Simulation summary

La$_{2}$LuScO$_{6}$ [Pm] by MACE-MPA-0 (machine-learned potential) -> unit-cell volume (10 atoms) 165.5 Å³
tetragonal CsO2 [I4/mmm] by rev-vdW-DF2 -> unit-cell volume (Z = 2) 136.7 Å³
Nb [Im$\bar{3}$m] by LDA -> unit-cell volume (2 atoms) 34.74 Å³
W3TcGeAs5 [Cm] by r²SCAN -> unit-cell volume 345.2 Å³, number of atoms in the cell 20
BaSbF$_{5}$ [Pbcm] by r²SCAN -> unit-cell volume 491.4 Å³, number of formula units Z 4
AlSb [Cm] by r2SCAN-L -> unit-cell volume 307.3 Å³, number of formula units Z 6
BaCu$_{2}$O$_{2}$ [I4/mmm] by PW91 -> unit-cell volume (10 atoms) 141.5 Å³
Pb6SSe2Te3 [P3m1] by PBEsol -> unit-cell volume 467.1 Å³, number of atoms in the cell 12
SrMgAg$_{2}$ [P6$_{3}$/mmc] by r²SCAN -> unit-cell volume (Z = 2) 208.9 Å³, volume per atom 26.11 Å³
TaMoSi [P$\bar{6}$2m] by PET-OMAD-S (machine-learned potential) -> unit-cell volume (Z = 3) 135.2 Å³, volume per atom 15.02 Å³
RbCu$_{2}$I$_{3}$ [Cmcm] by r²SCAN -> unit-cell volume 833.3 Å³, number of atoms in the cell 24
ZnAlPS [R3m] by HSEsol -> unit-cell volume (hexagonal axes) 236.9 Å³, number of formula units Z 3, volume per atom 19.74 Å³
Lu$_{2}$Pd$_{2}$Sn [P4/mbm] by r2SCAN+rVV10 -> unit-cell volume 206.0 Å³, number of atoms in the cell 10
TiAl3 [P63/mmc] by r²SCAN -> unit-cell volume (8 atoms) 124.6 Å³
Rb$_{3}$Co$_{2}$O$_{5}$ [Pm] by r2SCAN+U -> unit-cell volume (Z = 2) 386.4 Å³
C10H9Br4N3Pt [P21/m] by r2SCAN+rVV10 -> unit-cell volume 685.3 Å³, number of formula units Z 2
LiLuSTe [P3m1] by r²SCAN -> unit-cell volume 102.2 Å³, number of atoms in the cell 4
AuInTe$_{2}$ [I$\bar{4}$2m] by r2SCAN+rVV10 -> unit-cell volume (16 atoms) 535.5 Å³
HfZr$_{3}$Se$_{8}$ [P$\bar{4}$m2] by r2SCAN+rVV10 -> unit-cell volume (12 atoms) 285.4 Å³
TiTaSi4 [C2/m] by r²SCAN -> unit-cell volume (24 atoms) 349.0 Å³
TiFeCo$_{3}$Ge$_{2}$ [R3m] by r²SCAN -> unit-cell volume (hexagonal axes, 21 atoms) 269.0 Å³, volume per atom 12.81 Å³
TlZnI$_{3}$ [C2/m] by LDA -> unit-cell volume (Z = 4) 696.1 Å³, volume per atom 34.80 Å³
TaZnGe$_{2}$ [P4/nmm] by r²SCAN -> unit-cell volume (Z = 2) 128.4 Å³, volume per atom 16.05 Å³
CsYZnSe$_{3}$ [Cmcm] by rev-vdW-DF2 -> unit-cell volume 712.1 Å³, number of formula units Z 4
W4Ge3 [P4/nmm] by r²SCAN -> unit-cell volume 214.6 Å³, number of formula units Z 2
HgZn$_{3}$Si$_{21}$P$_{3}$ [P$\bar{3}$1m] by r2SCAN+rVV10 -> unit-cell volume (56 atoms) 1182 Å³
Cd$_{4}$Hg$_{2}$S$_{3}$TeSe$_{2}$ [Cm] by PET-OMAD-S (machine-learned potential) -> unit-cell volume 659.6 Å³, number of atoms in the cell 24
HfTaMo4 [F-43m] by PBE -> unit-cell volume (Z = 4) 422.9 Å³
B1 CaSe by B3LYP -> unit-cell volume (Z = 4) 216.9 Å³
SrSn$_{3}$Ti$_{4}$O$_{12}$ [Amm2] by MACE-MPA-0+D3(BJ) (machine-learned potential) -> unit-cell volume (Z = 2) 553.0 Å³
RhCu$_{2}$Al$_{4}$ [C2/m] by r2SCAN+rVV10 -> unit-cell volume 191.7 Å³, number of atoms in the cell 14
YSc2In2N5 [I4mm] by PBEsol -> unit-cell volume (Z = 2) 248.8 Å³